Simulation summary

* PrCuOSe (#129): DFT-PBE (remark: 4f moments left out) magnetic moment 0.0 μ_B/atom
* LiAlCl4 (P-42c): r²SCAN+rVV10 magnetic moment 0.0 μ_B/atom
* YPd2Bi (#225): DFT-PBEsol magnetic moment 0.0 μ_B/atom
* MgHg2 (#180): DFT (r2SCAN) magnetic moment 0.0 μ_B/atom
* Li2BePCl (P4/nmm): DFT (r2SCAN) magnetic moment 0.0 μ_B/atom
* ZnAl2HfN4 (#186): DFT (r2SCAN) magnetic moment 0.0 μ_B/atom
* LiFeO2 (P-4m2): DFT-PBE magnetic moment 0.0 μ_B/atom
* lead tungstate (#13): hybrid DFT (HSE06) magnetic moment 0.0 μ_B/atom
* Co3Si2O5(OH)4 (P31m): r²SCAN+U+rVV10 (remark: the magnetic order is undecided) magnetic moment 0.5 μ_B/atom
* Mn3NiSb2 (#129): DFT (r2SCAN) (remark: the magnetic order is undecided) magnetic moment 0.6 μ_B/atom
* KLiGeS2 (#11): DFT (r2SCAN) magnetic moment 0.0 μ_B/atom
* NaNiF3 (R3): DFT (r2SCAN) magnetic moment 0.0 μ_B/atom [experiment: NaNiF3 (phase not stated): saturation moment per atom 0.0118 μB (in a saturating field, 77 K, weak ferromagnetic moment of canted antiferromagnet)]
* Pt3Te2Se4 (#12): DFT (r2SCAN) magnetic moment 0.0 μ_B/atom
* ScCoSb (#62): DFT (r2SCAN) magnetic moment 0.3 μ_B/atom
* LiPbF3 (Cmcm): r²SCAN+rVV10 magnetic moment 0.0 μ_B/atom
* Sr3Ga2P4 (#58): DFT (r2SCAN) magnetic moment 0.0 μ_B/atom
* PbMnTeO6 (P312): r²SCAN+U magnetic moment 0.0 μ_B/atom
* Ba4Ge (Pm-3m): DFT (r2SCAN) magnetic moment 0.4 μ_B/atom
* Hg9O8Cl2 (P-1): r²SCAN+rVV10 magnetic moment 0.0 μ_B/atom
* potassium trifluoroberyllate (#62): r²SCAN+rVV10 magnetic moment 0.0 μ_B/atom
* IrTeI (P21/c): r²SCAN+rVV10 magnetic moment 0.0 μ_B/atom
* Mg3W4Mo4B8 (#119): r²SCAN+rVV10 magnetic moment 0.0 μ_B/atom
* K2Ra2V3F12 (#156): r²SCAN+rVV10 (remark: the magnetic order is undecided) magnetic moment 0.2 μ_B/atom
* Mg5Ag (#59): DFT (r2SCAN) magnetic moment 0.0 μ_B/atom
* HgMoO4 (C2/c): DFT-PBE magnetic moment 0.0 μ_B/atom
* RaThBr6 (#7): r²SCAN+rVV10 magnetic moment 0.0 μ_B/atom
* RbTlCl (Pmma): r²SCAN+rVV10 magnetic moment 0.0 μ_B/atom
* CaCuBi (P63mc): DFT (r2SCAN) magnetic moment 0.0 μ_B/atom
* Ba2BiSb2 (#71): r²SCAN+rVV10 magnetic moment 0.0 μ_B/atom
* Hg3F5 (I4/mmm): DFT (r2SCAN) magnetic moment 0.0 μ_B/atom
* LuCuGa3 (#66): DFT (r2SCAN) magnetic moment 0.0 μ_B/atom
* Fe7GaN8 (#216): DFT (r2SCAN) magnetic moment 0.0 μ_B/atom